First-principles data

| crystal | symmetry | system | method | remark | result |
|---|---|---|---|---|---|
| Zn-Cu compound ZnCu3 | Fm-3m | - | hybrid DFT (HSE06) | - | mean atomic volume 13 Å³/atom |
| GdAg16Hg7GaGe7Te16Se16 | P2 | - | r2SCAN+rVV10 | - | heat of formation -0.2 eV/atom |
| hafnium ditelluride (HfTe2) | P63mc | - | r2SCAN+rVV10 | - | threshold photon energy ħω_ib for interband absorption 0.83 eV; quasi-static Q_LSPR (−ε1/ε2) at 633 nm 0.25; percentage of solar radiation absorbed by an opaque slab 57 %; energy width ΔE of the hyperbolic window 0.00 eV; interband ε2 averaged over 800–2500 nm 8.9 |
| Cr-Co compound Cr8Co | I4/mmm | - | DFT (r2SCAN) | - | mean atomic volume 13 Å³/atom |
| bismuth manganese indium selenide BiMnIn2Se6 | C2/c | - | r2SCAN+rVV10 | - | elastic shear modulus 13.8 GPa; Young's modulus 37.9 GPa; Poisson ratio 0.37; D_calc 5.93 g/cm3; bulk modulus B 48.6 GPa; universal anisotropy 3.3 |
| ordered PbZr0.5Ti0.5O3 | R3m | - | DFT (r2SCAN) | signs depend on the cell's orientation | electronic term of the EO tensor element r33 1.76 pm/V; electronic term of the EO tensor element r51 0.20 pm/V; electronic term of the EO tensor element r22 -0.67 pm/V; electronic term of the EO tensor element r13 0.18 pm/V |
| Hf-Rh-Pd-Ga compound Hf3RhPd2Ga3 | P-6 | - | DFT (r2SCAN) | - | real part of the relative permittivity at 633 nm 11; imaginary relative permittivity (2nk) at 633 nm 26 |
| cesium sodium aluminum bromide Cs2NaAlBr6 | Fm-3m | - | r2SCAN+D3(BJ)-ATM | - | low-frequency dielectric constant 7 |
| tantalum niobium sulfide TaNb2S6 | C2/m | - | r2SCAN+rVV10 | - | density of states at the Fermi energy including spin-orbit interaction 0.41 per eV per atom; cohesion energy calculated with SO coupling 5.59 eV/atom |
| Mg-Ti-Rh-Ga compound MgTiRhGa | F-43m | - | LAK | - | effective mass of electrons 1.57 m0 |
| CuIn2F8 | C2/m | - | r2SCAN+U | - | magnetic moment per atom 0.0 μB/atom |
| potassium gold phosphide K2AuP | Cmcm | hydrogen interstitial defect | r2SCAN+rVV10 with HSE06 band edges | further charges may be stable | (+/−) charge transition level above the VBM 1.31 eV; (+/−) charge transition level below the CBM 0.18 eV |
| MgSnF6 | Fm-3m | - | PET-MAD-S 1.6+D3(BJ) (machine-learned potential) | - | softest optical mode frequency at q = 0 (negative if unstable) -62.48 cm⁻¹ |
| potassium technetium phosphide K6TcP4 | P63mc | - | r2SCAN+rVV10 | - | magnetic moment per atom 0.1 μB/atom |
| zircon gadolinium vanadate | - | XPS O 1s signal, reference: IrO2, in space group 136 | DFT (r2SCAN) | - | core-level binding energy referenced to the VBM 527.72 eV; core-level binding energy shift -2.28 eV; initial-state component of the XPS chemical shift -3.57 eV; BE shift due to core-hole screening 1.30 eV |
| Zr2Pt2AlBi | I-42d | at 300 K | DFT (r2SCAN) | - | κL along a 10 W/(m·K); κL along b 10 W/(m·K); lattice thermal conductivity along [001] 9.2 W/(m·K) |